| formula | symmetry | theory | result |
|---|---|---|---|
| ScTeCl | Pmmn, No. 59 | r2SCAN+rVV10 | cell volume V (Z = 2) 171.6 Å³ |
| Y₃RuNi₂ | P4/mmm, No. 123 | HSE | cell volume V 115.6 Å³; number of formula units Z 1 |
| LiRhF6 | R-3 | r2SCAN+D3(BJ)-ATM | cell volume V (hexagonal axes, Z = 3) 279.7 Å³ |
| ZrS₂ | R-3m, No. 166 | SCAN+rVV10 | cell volume V (hexagonal axes, Z = 3) 210.6 Å³ |
| LaRuSn | P4/nmm, No. 129 | GGA-PBEsol | cell volume V (6 atoms) 146.2 Å³; volume per atom 24.37 Å³ |
| TiPtSi₂ | P2₁/m, No. 11 | GGA-PBEsol | cell volume V (8 atoms) 122.3 Å³; volume per atom 15.29 Å³ |
| Y₃Sb₂Te | P-3m1, No. 164 | DFT-LDA | cell volume V 166.2 Å³; number of atoms in the cell 6; volume per atom 27.70 Å³ |
| Al₆TaV₃O₁₆ | P1, No. 1 | HSE | cell volume V (26 atoms) 279.8 Å³ |
| MgTe | Fm-3m, No. 225 | r²SCAN | cell volume V (8 atoms) 210.6 Å³; volume per atom 26.32 Å³ |
| Fe₅Pt₃ | Im-3m, No. 229 | MACE-MPA-0 (machine-learned potential) | cell volume V 220.9 Å³; number of atoms in the cell 16 |
| γ-Ni | - | revTPSS | cell volume V (4 atoms) 41.44 Å³ |
| YTaSe4 | P2/c | GGA-PBEsol | cell volume V 290.8 Å³; number of atoms in the cell 12 |
| MnNbSe5 | P21/m | r2SCAN+rVV10 | cell volume V (14 atoms) 308.4 Å³; volume per atom 22.03 Å³ |
| Ba2Ir2BGe2 | C2/m | GGA-PBEsol | cell volume V (14 atoms) 316.5 Å³ |
| NaCl-type ThC | - | BEEF-vdW | cell volume V 153.9 Å³; number of atoms in the cell 8 |
| Al₂WHfN₄ | P3m1, No. 156 | PET-OMat-S (machine-learned potential) | cell volume V 160.7 Å³; number of atoms in the cell 16; volume per atom 10.04 Å³ |